Computed values

Crystal & Space group & Theory & Result \\
\hline
gold scandium oxide AuScO$_2$ & R$\bar{3}$m, #166 & r2SCAN & electron density-of-states effective mass 1.2 m_e; conduction-band effective DOS at 300 K 3.3e+19 cm^-3; energy of the next conduction band above the lowest one 1.18 eV; hole effective mass 0.49 m_e; effective hole mass for density of states calculations 2.3 m_e; effective valence band density of states (300 K) 8.9e+19 cm^-3 \\
intermetallic Zr$_{12}$Co$_{15}$Al$_{32}$ & P4/mmm, #123 & r2SCAN & calculated density 5.42 g cm⁻³; formation energy with respect to competing phases 7 meV per atom; cohesive energy per atom 4.87 eV/atom; Fermi-level density of states 0.42 per eV per atom \\